Computed values

fcc Ca (space group Fm-3m) | DFT-PBEsol | unit cell volume (4 atoms) 158.1 Å³
A7 antimony | DFT-r2SCAN | unit cell volume (hexagonal axes, 6 atoms) 188.9 Å³
BaAgCu3Se3 (space group #63) | DFT-r2SCAN | unit cell volume (Z = 4) 691.2 Å³
HfNbAl4 (space group #216) | DFT-PBEsol | unit cell volume 389.8 Å³ | number of atoms in the cell 24 | volume per atom 16.24 Å³
Pd2LiBi (space group Fm-3m) | SevenNet-l3i5 (machine-learned potential) | unit cell volume 282.8 Å³ | number of formula units Z 4 | volume per atom 17.68 Å³
Lu4AsSb2Bi (space group #10) | DFT-PBEsol | unit cell volume (8 atoms) 209.2 Å³ | volume per atom 26.15 Å³
Al5GaP3As3 (space group P31m) | SevenNet-0 (machine-learned potential) | unit cell volume 266.4 Å³ | number of atoms in the cell 12
C12H6N4 (space group #2) | r²SCAN+rVV10 | unit cell volume (22 atoms) 226.4 Å³
fcc rhenium | rev-vdW-DF2 | unit cell volume (4 atoms) 59.42 Å³
AuIn2 (space group #140) | DFT (LDA) | unit cell volume 252.2 Å³ | number of formula units Z 4 | volume per atom 21.02 Å³
Pt3C (space group #167) | MACE-MPA-0 (machine-learned potential) | unit cell volume (hexagonal axes) 332.1 Å³ | number of formula units Z 6 | volume per atom 13.84 Å³
Th2RuBr2 (space group R-3m) | r²SCAN+rVV10 | unit cell volume (hexagonal axes) 445.5 Å³ | number of formula units Z 3 | volume per atom 29.70 Å³
tetragonal barium metaplumbate | SevenNet-l3i5 (machine-learned potential) | unit cell volume 329.8 Å³ | number of atoms in the cell 20 | volume per atom 16.49 Å³
La2C (space group #123) | DFT-PBEsol | unit cell volume (Z = 1) 75.31 Å³
Ir2TiGa (space group #225) | DFT-r2SCAN | unit cell volume (16 atoms) 231.1 Å³ | volume per atom 14.44 Å³
Ni3Al2Si (space group #63) | DFT-r2SCAN | unit cell volume 272.2 Å³ | number of atoms in the cell 24
NaCuSnTe2 (space group #62) | r²SCAN+rVV10 | unit cell volume (Z = 4) 577.8 Å³
MoSn3S7Te (space group #156) | r²SCAN+rVV10 | unit cell volume (12 atoms) 273.6 Å³
Mo3PtS7Te (space group #6) | rev-vdW-DF2 | unit cell volume 237.4 Å³ | number of atoms in the cell 12 | volume per atom 19.78 Å³
nickel formate dihydrate (space group #14) | r²SCAN+U+rVV10 | unit cell volume 535.8 Å³ | number of formula units Z 4
SrReSi (space group #129) | DFT-PBEsol | unit cell volume 138.4 Å³ | number of formula units Z 2
TaWCo6 (space group #187) | DFT-r2SCAN | unit cell volume 91.32 Å³ | number of formula units Z 1
ScNbP (space group #62) | DFT-r2SCAN | unit cell volume (Z = 4) 205.2 Å³ | volume per atom 17.10 Å³
strontium (space group #225) | SevenNet-l3i5 (machine-learned potential) | unit cell volume 219.1 Å³ | number of atoms in the cell 4